Computed values

crystal; space group; theory; result; measured
tantalum monoboride; Pnma, orthorhombic; DFT-PBE; "mass density 14.00 g/cm3; energy relative to competing phases 4 meV/atom; cohesive energy (E_coh) 8.01 eV per atom; total DOS at the Fermi energy 0.20 per eV per atom"; TaB (orthorhombic, Cmcm): density = 14.29 g/cm³ (X-ray density)
yttrium protactinium bromide YPaBr8; I-4, tetragonal; r2SCAN+rVV10; "mass density 5.47 g/cm3; energy relative to competing phases 29 meV/atom; cohesive energy (E_coh) 4.07 eV per atom"; -
Pd-Bi compound PdBi; Cmcm, orthorhombic; DFT (r2SCAN); "mass density 12.19 g/cm3; energy relative to competing phases 47 meV/atom; cohesive energy (E_coh) 3.44 eV per atom; total DOS at the Fermi energy 0.43 per eV per atom"; PdBi (sobolevskite, P63/mmc): density = 11.88 g/cm³ (X-ray density)
gadolinium osmium hydride GdOsH6; P2/c, monoclinic; DFT (r2SCAN); "mass density 8.63 g/cm3; energy relative to competing phases 185 meV/atom; cohesive energy (E_coh) 3.51 eV per atom"; -
cubic niobium monocarbide; -; r2SCAN+rVV10; "mass density 7.78 g/cm3; energy relative to competing phases -5 meV/atom; cohesive energy (E_coh) 7.91 eV per atom; total DOS at the Fermi energy 0.35 per eV per atom"; density = 7.78 g/cm³ (B1 (rock salt)), cohesive energy = 1570 kJ/mol (B1)
sodium tin bromide Na2Sn3Br8; C2/m, monoclinic; r2SCAN+rVV10; "mass density 4.19 g/cm3; energy relative to competing phases 73 meV/atom; cohesive energy (E_coh) 2.94 eV per atom"; -
HgCrF8; Cmmm; r2SCAN+rVV10; "mass density 5.18 g/cm3; energy relative to competing phases 74 meV/atom; cohesive energy (E_coh) 3.10 eV per atom"; -
calcium magnesium copper arsenide CaMgCu2As2; P-3m1, trigonal; DFT (r2SCAN); "mass density 5.22 g/cm3; cohesive energy (E_coh) 3.56 eV per atom; total DOS at the Fermi energy 0.018 per eV per atom"; -